Computed values

1. AsBa6S2Se3 [C2/m, no. 12]: r2SCAN+rVV10 B/G 2.05, longitudinal elastic wave velocity (v_l) 3.77 km s⁻¹, speed of sound (transverse waves) 2.05 km s⁻¹, mean acoustic wave velocity 2.28 km s⁻¹, Θ_D 207 K, minimum lattice thermal conductivity 0.41 W/mK
2. cesium plutonium niobium oxide Cs3PuNb2O8 [P-3m1, no. 164]: r2SCAN+U per-atom electron population of the occupied Cs(5p) states 5.9, Cs 5p-band center vs. VBM (occupied states) -8.88 eV, per-atom electron population of the occupied Pu(6d) states 1.2, Pu 6d-band center vs. VBM (occupied states) -4.77 eV, per-atom electron population of the occupied Pu(5f) states 5.2, Pu 5f-band center vs. VBM (occupied states) -0.45 eV
3. Sc5Pt4In intermetallic [P4/mmm, no. 123]: r2SCAN free-carrier plasma energy without interband screening 5.70 eV, lowest unscreened intraband plasma energy over electric-field directions 4.65 eV, first (lowest) plasmon energy 12.10 eV, quasi-static Q_LSPR (−ε_1/ε_2) at 633 nm 0.48, total solar absorptance of an opaque surface 40 %, visible transmittance T_vis at a film thickness of 10 nm 47 %
4. C3TeY6 [P21/m, no. 11]: r2SCAN volume 22.1 Å^3/atom
5. hafnium chromium silicide HfCrSi [Pnma, no. 62], (111) slab: r2SCAN work function 3.75 eV
6. B4CaS7 [Pmn21, no. 31], antisite boron on the sulfur sublattice, 4b site (0.24, 0.84, 0.51): HSE06 (remark: further charges may be stable) transition level ε(3+/2+) measured from the VBM 0.05 eV, transition level ε(3+/2+) measured down from the CBM 3.73 eV, transition level ε(2+/+) measured from the VBM 0.29 eV, transition level ε(2+/+) measured down from the CBM 3.48 eV, transition level ε(+/−) measured from the VBM 1.12 eV, transition level ε(+/−) measured down from the CBM 2.66 eV
7. NdAg6Zn6 intermetallic [Immm, no. 71]: r2SCAN (remark: 4f moments left out) net magnetization 0.00 μ_B/atom
8. As3Ga2In2P [P3m1, no. 156], under uniaxial strain of +3.6% in the [0001] direction, other dimensions fixed: PBEsol (remark: without LO-TO splitting) ω_max(Γ) 300 1/cm
9. AuGeP [C2, no. 5]: r2SCAN convex hull distance ΔE_hull 35 meV atom⁻¹, E_coh per atom 3.71 eV atom⁻¹, ρ_calc 8.32 g/cc, E_form (SOC) -0.164 eV atom⁻¹
10. NaCeSnCl6 [P-31c]: r2SCAN+U convex hull distance ΔE_hull 58 meV atom⁻¹, ρ_calc 3.09 g/cc
11. La5CoGa intermetallic [C2/c, no. 15]: r2SCAN Ga quadrupolar coupling constant C_Q (absolute value) 15.6 MHz, maximum gallium nuclear quadrupole resonance (NQR) frequency 7.88 MHz
12. Sr3Y3ScS8 [R-3m]: r2SCAN volume 24.8 Å^3/atom
13. β-tungstic oxide [Pbcn, no. 60], oxygen monovacancy, Wyckoff position 8d at (0.22, 0.49, 0.01): r2SCAN with HSE06 band edges (remark: further charges may be stable) transition level ε(2+/+) measured from the VBM 2.86 eV, transition level ε(2+/+) measured down from the CBM 0.02 eV, transition level ε(+/0) measured from the VBM 2.88 eV, transition level ε(+/0) measured down from the CBM 0.00 eV
14. Ge3N4 [P31c]: Boltzmann equation in r2SCAN fraction of the phonon thermal conductivity carried by interband tunneling at 300 K (r2SCAN BTE) 0.87 %, κ_L anisotropy (max/min) at 300 K from the r²SCAN phonon BTE 1.53, κ_lat along the lowest-conductivity axis (T = 300 K, BTE, r²SCAN) 38.62 W/mK, r2SCAN Boltzmann-equation mean phonon linewidth relative to frequency at 300 K 0.21 %, average lattice thermal conductivity at 300 K (r2SCAN) 45.5 W/mK
15. francium silver fluoride FrAgF5 [Immm, no. 71]: r2SCAN formation energy -1.68 eV atom⁻¹
16. TbPdSn intermetallic [Pnma, no. 62]: r2SCAN Fermi velocity v_F (rms) 0.52 ×10⁶ m/s, electron–phonon coupling-weighted log-average phonon energy ħω_log 9.5 meV, root-mean-square phonon energy ħω_2 weighted by electron–phonon coupling 11 meV, electron-phonon coupling constant λ times mean square phonon energy 56 meV², phonon energy ħω where cumulative λ(ω) reaches λ/2 9.4 meV, maximum phonon energy 24 meV
17. CsNbN2 [Fd-3m]: HSE06 calculated electronic band gap 2.57 eV
18. TbBr [R-3m]: r2SCAN+D4 (remark: 4f moments left out) net magnetization 0.00 μ_B/atom
19. MoAl intermetallic [Fd-3m, no. 227]: vdW-DF3-opt1 lowest ω_opt(Γ) (< 0 if imaginary) 186.4 1/cm
20. strontium indium phosphide Sr3In2P4 [Pnnm, no. 58], holes in the valence band: HSE06 with spin–orbit coupling 600 K Seebeck coefficient when doped to 1e+18 carriers per cubic centimeter 575 uV/K, 600 K Seebeck coefficient when doped to 1e+19 carriers per cubic centimeter 379 uV/K, 600 K Seebeck coefficient when doped to 1e+20 carriers per cubic centimeter 197 uV/K, 600 K Seebeck coefficient when doped to 1e+21 carriers per cubic centimeter 76 uV/K
21. calcium rhodium germanide CaRh2Ge2 [P4/nmm, no. 129]: r2SCAN per-atom electron population of the occupied Rh(4d) states 8.5, rhodium 4d band centre (filled states only, Fermi level at zero) -2.88 eV, per-atom electron population of the occupied Ge(4s) states 1.5, germanium 4s band centre (filled states only, Fermi level at zero) -9.26 eV, per-atom electron population of the occupied Ge(4p) states 2.9, germanium 4p band centre (filled states only, Fermi level at zero) -3.64 eV
22. FeRhPd intermetallic [I4mm, no. 107]: r2SCAN net magnetization 1.49 μ_B/atom
23. Mn(dca)2 [P42/mnm, no. 136], substitutional boron impurity at the carbon site, doped with 6.25% boron: vdW-DF2 (remark: not the ground state) net spin magnetization integrated over the cell 19 μB, largest local spin magnetic moment μ_spin 4.432 μB
24. Sr2AgSn2 intermetallic [C2/m, no. 12]: r2SCAN DOS(E_F) 0.37 per eV per atom
25. samarium rhodium germanide SmRhGe [Pnma, no. 62]: r2SCAN shortest Rh–Ge bond length 2.54 angstrom, shortest Sm–Rh bond length 3.00 angstrom
26. GaO6TeTl [P-31c, no. 163]: r2SCAN electric field gradient V_zz at Tl -3.01 ×10²¹ V/m², EFG asymmetry (Tl) 0.00, electric field gradient V_zz at Ga 2.23 ×10²¹ V/m², EFG asymmetry (Ga) 0.00, Ga quadrupolar coupling constant C_Q (absolute value) 9.23 MHz, maximum gallium nuclear quadrupole resonance (NQR) frequency 4.62 MHz
27. MgZnGe2As4 [I-4]: an optimally tuned hybrid with spin-orbit coupling calculated electronic band gap 1.17 eV
28. lanthanum magnesium tin oxide La2MgSnO6 [R-3, no. 148], holes in the valence band: HSE06 with spin–orbit coupling maximum power factor divided by relaxation time at 300 K 40 ×10¹⁰ W/(m K² s), maximum power factor divided by relaxation time at 600 K 55 ×10¹⁰ W/(m K² s), maximum power factor divided by relaxation time at 900 K 62 ×10¹⁰ W/(m K² s)
29. Mg3Rh4Sn4 intermetallic [Immm, no. 71]: r2SCAN interband contribution to ε_2 at 0.5 eV 87, interband contribution to ε_2 at 0.75 eV 51, interband contribution to ε_2 at 1 eV 30, interband contribution to ε_2 at 1.25 eV 26, interband contribution to ε_2 at 1.5 eV 22, interband contribution to ε_2 at 2 eV 17
30. TaNi4Pd [F-43m]: r2SCAN net magnetization 0.12 μ_B/atom
31. Ta5Pt intermetallic [C2/m, no. 12]: r2SCAN (remark: metallic, and in good metals electrons carry most of the heat) B/G 2.75, longitudinal elastic wave velocity (v_l) 4.39 km s⁻¹, speed of sound (transverse waves) 2.17 km s⁻¹, mean acoustic wave velocity 2.44 km s⁻¹, Θ_D 280 K, minimum lattice thermal conductivity 0.72 W/mK
32. BaI4 [P-1]: r2SCAN+rVV10 distance between nearest iodine atoms 2.84 angstrom, shortest Ba–I bond length 3.48 angstrom